Simulation summary

Calculations on orthorhombic IrRh2FeO8 (space group No. 65) with r2SCAN+U yield a ΔHf of -1.1 eV/atom.

Calculations on the Nb_Mo defect in orthorhombic MoO3 (molybdic anhydride) (space group No. 33) with r2SCAN with HSE06 band edges yield a number of unpaired electrons (q = +2) of 1, a number of unpaired electrons (q = +1) of 0.00 and a number of unpaired electrons (q = -1) of 0.00.